DFT results

Q: What does r2SCAN+U+rVV10 give for MgMn₃AsCl₅ (#11)?
A: The ΔEf is -1.40 eV per atom.